r2SCAN+U predicts that MnAgF4 in No. 14 has an ω_max of 655 cm-1, a highest Γ-point LO phonon wavenumber of 640 cm-1, an average phonon frequency of 246 cm-1, a Debye temperature from the mean phonon frequency of 471 K, a largest frequency gap in the phonon band structure of 58 cm-1 and a zero-point vibrational energy of 45.7 meV atom⁻¹.